1. Li2Ba2Ge3 (space group Cmcm): DFT-PBE unit cell volume (Z = 4) 741.7 Å³
2. ordered Ga0.5Al0.5N (space group P-4m2): DFT-PBE conventional cell volume (8 atoms) 91.54 Å³
3. NaAlS2 (space group P3m1): DFT (r2SCAN) unit cell volume 93.02 Å³, number of formula units Z 1
4. KHf2Cl6 (space group P-31m): PET-OMat-S (machine-learned potential) unit cell volume (Z = 1) 253.1 Å³, volume per atom 28.13 Å³
5. InGa2AlO6 (space group P21/c): r2SCAN+rVV10 unit-cell volume 439.6 Å³, number of atoms in the cell 40, volume per atom 10.99 Å³
6. ZnTiO3 (space group Pna21): rigid-ion Morse (force field) (remark: doubtful) cell volume 199.9 Å³, number of atoms in the cell 20, volume per atom 9.995 Å³
7. Hf3Sn (space group P63/mmc): DFT (r2SCAN) unit-cell volume (8 atoms) 171.8 Å³, volume per atom 21.47 Å³
8. SrCa3Mg4Si8O24 (space group P2): DFT (r2SCAN) cell volume V 445.2 Å³, number of formula units Z 1, volume per atom 11.13 Å³
9. CaBeCO2F4 (space group C2): DFT (r2SCAN) volume of the conventional unit cell 254.7 Å³, number of formula units Z 2
10. Zn8Ge4Si4SbP15 (space group P1): r2SCANh volume of the unit cell 634.2 Å³, number of formula units Z 1
11. Sr2CaLaIr (space group P4/mmm): hybrid DFT (HSE06) cell volume (Z = 1) 203.1 Å³
12. Ti3TaC2N2 (space group R-3m): DFT (r2SCAN) volume of the unit cell (hexagonal axes, Z = 3) 241.9 Å³, volume per atom 10.08 Å³
13. Sc2Ge2O7 (space group P21/c): rigid-ion Morse (force field) conventional cell volume 274.0 Å³, number of formula units Z 2
14. MgZn2Te3 (space group Cc): HSEsol unit cell volume (Z = 4) 710.4 Å³
15. zinc-blende HgSe (space group F-43m): revPBE+D3(BJ) conventional cell volume 233.1 Å³, number of atoms in the cell 8
16. ScTaO4 (space group I41md): SevenNet-0 (machine-learned potential) volume of the conventional unit cell 292.5 Å³, number of atoms in the cell 24